Simulation summary

crystal; space group; functional; result
Y3Mg4; P63/m; r2SCAN; "electrons per atom (filled shells, Y 4d) 2.5; band centre from the Fermi level (filled shells, Y 4d) -1.02 eV"
Ca5MnN5; No. 57; r2SCAN; "electrons per atom (filled shells, Mn 3d) 5.1; band centre from the valence band top (filled shells, Mn 3d) -3.61 eV; electrons per atom (filled shells, N 2p) 4.6; band centre from the valence band top (filled shells, N 2p) -2.46 eV"
Ba2Pd2In3; No. 12; r2SCAN; "electrons per atom (filled shells, Ba 5p) 6.0; band centre from the Fermi level (filled shells, Ba 5p) -14.06 eV; electrons per atom (filled shells, Pd 4d) 9.4; band centre from the Fermi level (filled shells, Pd 4d) -2.92 eV; electrons per atom (filled shells, In 5s) 1.3; band centre from the Fermi level (filled shells, In 5s) -5.46 eV"
Sr2PdAuSb2; No. 187; r2SCAN+rVV10; "electrons per atom (filled shells, Pd 4d) 9.5; band centre from the Fermi level (filled shells, Pd 4d) -2.50 eV; electrons per atom (filled shells, Au 5d) 9.7; band centre from the Fermi level (filled shells, Au 5d) -4.75 eV; electrons per atom (filled shells, Sb 5s) 1.7; band centre from the Fermi level (filled shells, Sb 5s) -9.28 eV"